Calculated properties

Si on the Ga site in monoclinic InGa2As3 [Cc, No. 9] (4a site (0.0, 0.42, -0.0), most favorable growth conditions for the defect) was studied in r2SCAN+rVV10 with HSE06 band edges, where its formation energy with Fermi level at valence band top (charge +1) equals -0.33 eV and its formation energy with Fermi level at valence band top (charge 0) equals 0.67 eV.

Within DFT (r2SCAN), monoclinic CaCr2Se4 [P2/m, No. 10] is found to have a vibrational free energy (50 K) of 31 meV/atom, a vibrational free energy (100 K) of 28 meV/atom, a vibrational free energy (200 K) of 10 meV/atom, a vibrational free energy (298 K) of -19 meV/atom, a vibrational free energy (600 K) of -150 meV/atom and a vibrational free energy (1000 K) of -383 meV/atom.

Within r2SCAN with HSE06 band edges, a vacancy on the Si sublattice in orthorhombic MgSiO3 perovskite is found to have a zero phonon line (electron capture at charge -3) of 4.88 eV, a relaxation energy (electron capture at charge -3) of 1.76 eV, a mean phonon energy (electron capture at charge -3) of 80 meV, a lower bound on the Huang Rhys factor (electron capture at charge -3) of 22.0, a classical barrier to nonradiative capture (electron capture at charge -3) of 1.38 eV and an emission peak if radiative (electron capture at charge -3) of 3.12 eV.

farringtonite Mg3(PO4)2 (absolute temperature 600 K) was studied in DFT (r2SCAN), where its lattice thermal conductivity (a) equals 4.7 W/(m K), its lattice thermal conductivity (b) equals 3.0 W/(m K) and its lattice thermal conductivity (c) equals 4.3 W/(m K).

Within DFT (r2SCAN), the Mössbauer hyperfine parameters of 119Sn in orthorhombic SrIn6Sn [Cmmm, No. 65] is found to have an isomer shift against CaSnO3 or SnO2 (Sn) of 2.43 mm/s, a quadrupole splitting (Sn) of 0.94 mm/s, a field gradient Vzz (Sn) of -10.9 ×10²¹ V/m² and a field gradient's asymmetry (Sn) of 0.48.

La4Sb3As [Cmmm] was studied in r2SCAN+rVV10, where its calculated band gap equals 0.00 eV.

A self-trapped electron in ZrS3 [Cmcm] was studied in r2SCAN+rVV10 (remark: no self-trapped carrier was found), where its trapping energy equals 0.00 eV.

hexagonal WMo2Te4Se2 [P-6m2, No. 187] was studied in r2SCAN+rVV10, where its calculated least direct gap equals 0.62 eV and its calculated band gap with spin-orbit coupling equals 0.49 eV.

Within r2SCAN+rVV10 with HSE06 band edges, MoSTe on Mo0.25W0.75S2 is found to have an electron barrier from the lower sheet into the upper of 0.606 eV.

rhombohedral Bi2GeSe4 [R-3m, No. 166] was studied in r2SCAN+SOC (remark: The undoped crystal's own electrons and holes change the coefficient by 10 μV/K or more up to 10¹⁹ per cm³ at 600 K and up to 10²⁰ at 900 K, and the second set's often at heavier doping and lower temperature too. Those values hang on the gap, and on giving electrons and holes the same relaxation time. r2SCAN usually makes a gap too narrow. HSE06 gives these bands a gap of 0.33 eV), where its undoped carriers of each sign (300 K) equals 4.3e+16 per cm³, its undoped carriers of each sign (600 K) equals 2e+18 per cm³ and its undoped carriers of each sign (900 K) equals 1.3e+19 per cm³.

TaNbS4 [Pm] was studied in r2SCAN+rVV10, where its hole density of states mass equals 2.0 m_e, its effective density of valence states at 300 K equals 7e+19 per cm³ and its distance to the next valence band of its spin equals 0.32 eV.

Within DFT (r2SCAN), rhombohedral In2Ga3Al2P7 [R3m, No. 160] (uniaxial strain ε = +1.5% along [1-100]) is found to have a hole mass (harmonic mean over directions) of 0.318 m_e, an energy relative to the unstrained cell of 1.853 meV/atom and a uniaxial stress, positive in tension of 1.851 GPa.